First-principles data

PBE run on Sr2ZrTiO6 (P4mm) finished: volume of the unit cell = 135.3 Å³, number of formula units Z = 1, volume per atom = 13.53 Å³